Calculated properties

formula & symmetry & case & functional & result \\
\hline
BaZnIn$_3$ & I4mm & (100) surface plane, 7.1 Å film & SCAN+rVV10 & E$_{vac}$ − E$_F$ 3.69 eV \\
MnAl & Pm$\bar{3}$m & +0.8% biaxial strain in the (110) plane & optPBE-vdW & volume per atom 12.9 A^3/atom \\
Ti3InN & Pm-3m & - & PBEsol+DMFT at 600 K with a fixed double counting & percentage of magnetic-ion-derived states at the poorer edge of the DMFT gap E$_g$, reported as 0 if E$_g$ is zero or set by a wide band 0.00 % \\
tetradymite Bi$_2$Te$_2$S & - & Pb incorporated on the Bi sublattice (Pb$_\text{Bi}$), in the growth that favours it most & r2SCAN+rVV10 with HSE06 band edges & midgap formation energy 0.26 eV \\
Nb$_2$O$_2$F$_3$ & C2/c & - & r2SCAN & thermal expansion coefficient along the a axis at 300 K 3.5 ppm/°C; b-axis CTE at 300 K -0.4 ppm/°C; coefficient of thermal expansion (CTE) in the c direction at 300 K 2.7 ppm/°C \\
CeEuAgTe$_3$ & Cmcm & - & r2SCAN+rVV10 shifted to the HSE06 gap & real part of the refractive index for E ∥ a at 589 nm 2.79; n (E ∥ b, λ = 589 nm) 2.75; c-axis refractive index at 589 nm 2.78 \\
2D heterostructure tungsten ditelluride/WSTe & - & - & r2SCAN+rVV10 & binding energy per unit area 17.76 meV/Å²; d$_{int}$ 3.94 Å; interface dipole 0.046 eV \\
Ag2AlSbS4 & P1 & - & r2SCAN & B/G 3.27; longitudinal elastic wave velocity (v$_l$) 3.74 km/s; shear wave velocity 1.74 km/s; Debye velocity 1.96 km/s; T$_{Debye}$ 206 K; minimum lattice thermal conductivity κ$_{min}$ 0.50 W/m·K \\